Simulation summary

Calculations on tetragonal Mg5Ag4Ga (P4/mmm) with r2SCAN meta-GGA yield a ρλ along the worst axis of 12.5 ×10⁻¹⁶ Ω m².
With r2SCAN+rVV10, we obtain for Ge4P3 (R-3m) a ρλ along the worst axis of 26.3 ×10⁻¹⁶ Ω m².
Calculations on rhombohedral Ca3LaPt8 (R3m) with r2SCAN meta-GGA yield a ρλ along the worst axis of 12.3 ×10⁻¹⁶ Ω m².
With r2SCAN meta-GGA, we obtain for monoclinic Ca3Pt4Ga2 (C2/m) a ρλ along the worst axis of 48.0 ×10⁻¹⁶ Ω m².